We ran r²SCAN+rVV10 on Na2USe3 (C2/m) and found that its heat of formation is -1.53 eV per atom.